| Compound | Space group | Theory | Magnetic moment [μB per formula unit] |
|---|---|---|---|
| KAu2 | Fd-3m, #227 | r²SCAN | 0.00 |